| crystal | symmetry | theory | highest principal refractive index at 1310 nm |
|---|---|---|---|
| Cu2 In2 S5 Zn1 | C2221 | r2SCAN with the gap of HSE06, with independent particles | 2.70 |